Calculated properties

At the r2SCAN level, Ce1 Er3 S6 (No. 11) shows an electron mass parallel to the b-axis of 0.46 m_0, an electron effective mass in a direction tilted 10 degrees from the perpendicular to the ab plane of 0.92 m_0 and an effective mass m_n* for electrons 10° away from the a axis of 1.6 m_0.
At the r2SCAN+rVV10 level, C4H5CdN3O6 (No. 14) shows an electron effective mass m_e* along the a direction of 6.8 m_0, a conduction-band effective mass normal to the (001) plane of 32 m_0 and an electron mass parallel to the b-axis of 33 m_0.
According to r2SCAN, At1 K3 O6 Rb2 (No. 12) has an electron effective mass in a direction tilted 9 degrees from the perpendicular to the ab plane of 0.69 m_0, an electron mass parallel to the b-axis of 0.85 m_0 and an effective mass m_n* for electrons 9° away from the a axis of 0.88 m_0.
At the r2SCAN level, Au1 La1 O2 (No. 166) shows an effective mass of conduction electrons within the a–b plane of 0.38 m_0 and an effective mass of electrons along the crystallographic c axis of 1.0 m_0.
At the r2SCAN+U level, Br6 Ca1 K1 U1 (No. 163) shows an effective mass of conduction electrons within the a–b plane of 6.1 m_0.
According to r2SCAN+rVV10, caoxite (CaC2O4·3H2O) has an electron effective mass along a direction 26° from [1−1−1] of 5.3 m_0, an electron effective mass along a direction 21° from [01−1] of 7.6 m_0 and an effective mass m_n* for electrons 16° away from the a axis of 17 m_0.
At the r2SCAN level, Fr1 Ga3 (No. 119) shows an effective mass of conduction electrons within the a–b plane of 0.11 m_0 and an effective mass of electrons along the crystallographic c axis of 0.34 m_0.
According to r2SCAN+rVV10, H1 Na1 P1 Rb1 (No. 156) has an effective mass of conduction electrons within the a–b plane of 0.27 m_0 and an effective mass of electrons along the crystallographic c axis of 0.56 m_0.
According to r2SCAN+U, Ac1 Fe1 Hf1 O5 (No. 15) has an effective mass of electrons in the [101] direction of 11 m_0.
At the r2SCAN+U level, CoFeAlO4 (P41) shows an effective mass of conduction electrons within the a–b plane of 14 m_0 and an effective mass of electrons along the crystallographic c axis of 13 m_0.
According to r2SCAN+U, Br6 I2 In3 U1 (No. 12) has an electron effective mass along a direction 15° from [10−1] of 0.28 m_0, an electron mass parallel to the b-axis of 0.75 m_0 and an electron effective mass along a direction 31° from [101] of 7.0 m_0.
According to r2SCAN+rVV10, MoO2Cl2·H2O (No. 31) has an electron mass parallel to the b-axis of 1.2 m_0 and an electron effective mass m_e* along the a direction of 30 m_0.